DFT results

At the DFT (PBE) level, CuMnP (#129) shows a unit cell volume (Z = 2) of 75.05 Å³.
At the optB86b-vdW level, TaS2 (R3m) shows a volume of the unit cell (hexagonal axes, Z = 9) of 516.5 Å³.
At the r2SCAN+U level, Cu₃VO₄ (#15) shows a unit cell volume of 366.7 Å³ and a number of atoms in the cell of 32.
According to DFT (r2SCAN), CaPtAuAl₂ (#107) has a conventional cell volume of 195.2 Å³ and a number of atoms in the cell of 10.